We ran r2SCAN on Mn4FeAl5Si5 (I4mm) and found that its unit cell volume (30 atoms) is 357.0 Å³.
We ran r2SCAN+rVV10 on orthorhombic Rb₂AuSbS₄ (Pbcm, orthorhombic) and found that its unit cell volume (Z = 4) is 961.9 Å³.
We ran r2SCAN on MoO3 (R-3) and found that its unit cell volume (hexagonal axes) is 1299 Å³ and its number of atoms in the cell is 96.
When B1 hafnium(III) nitride is calculated with LDA, the unit cell volume is 89.20 Å³ and the number of formula units Z is 4.
We ran GFN1-xTB (tight binding) on Cu2CdI4 (I-42m) and found that its unit cell volume (Z = 2) is 467.2 Å³.
We ran r2SCAN on tetragonal Mg₄ZnGa₅ (P4/mmm, tetragonal) and found that its unit cell volume is 182.5 Å³, its number of formula units Z is 1 and its volume per atom is 18.25 Å³.
We ran r2SCAN+D3(BJ)-ATM on hexagonal CaAuBi (P6₃/mmc, hexagonal) and found that its unit cell volume (Z = 2) is 160.7 Å³.
When cubic Al₄As₃Bi (P4̄3m, cubic) is calculated with PET-OMAD-S (machine-learned potential), the unit cell volume is 199.4 Å³, the number of atoms in the cell is 8 and the volume per atom is 24.93 Å³.
When hexagonal HfCuZn (P6̄2m, hexagonal) is calculated with r2SCAN, the unit cell volume is 140.1 Å³ and the number of atoms in the cell is 9.
When HfTa2 (Fd-3m) is calculated with revPBE, the unit cell volume (Z = 8) is 490.5 Å³.
We ran PET-OMAD-S (machine-learned potential) on tetragonal Nb₁₀MoWSn₄ (I4̄2m, tetragonal) and found that its unit cell volume is 570.8 Å³ and its number of atoms in the cell is 32.
We ran r2SCAN+rVV10 on LiNi2Cu3 (Pmma) and found that its unit cell volume is 133.2 Å³, its number of formula units Z is 2 and its volume per atom is 11.10 Å³.
When tetragonal BiGaO₃ (P4mm, tetragonal) is calculated with r2SCAN+D4, the unit cell volume is 63.30 Å³ and the number of atoms in the cell is 5.
When Ru3Ag2Mn7 (P3m1) is calculated with PBEsol, the unit cell volume is 147.2 Å³ and the number of atoms in the cell is 12.
We ran r2SCAN+rVV10 on cubic nickel ditelluride (NiTe₂) (Pa3̄, cubic) and found that its unit cell volume is 257.0 Å³ and its number of atoms in the cell is 12.
When hexagonal MnCoGe (P6₃/mmc, hexagonal) is calculated with PBEsol, the unit cell volume (6 atoms) is 70.38 Å³.
When orthorhombic ScGa₂InN₄ (Cmmm, orthorhombic) is calculated with r2SCAN, the unit cell volume (16 atoms) is 174.6 Å³.
When Pt2Ni (P-3m1) is calculated with PBEsol, the unit cell volume (3 atoms) is 41.08 Å³.
We ran SevenNet-l3i5 (machine-learned potential) on cubic Fe₅Mo₃ (Im3̄m, cubic) and found that its unit cell volume (Z = 2) is 201.1 Å³.
When trigonal LiZnAlF₆ (P3̄1c, trigonal) is calculated with r2SCAN, the unit cell volume is 179.3 Å³ and the number of formula units Z is 2.
We ran revTPSS on rocksalt indium monophosphide and found that its unit cell volume is 164.6 Å³ and its number of formula units Z is 4.
We ran r2SCAN on tetragonal YFe₄Ge₂ (P4₂/mnm, tetragonal) and found that its unit cell volume (14 atoms) is 212.7 Å³.
We ran r2SCAN+D4 on monoclinic vanadium(III) oxide hydroxide (VO(OH)) (Pc, monoclinic) and found that its unit cell volume (8 atoms) is 65.68 Å³.
When 1T-tantalum(IV) selenide is calculated with optB86b-vdW, the unit cell volume is 65.40 Å³ and the number of formula units Z is 1.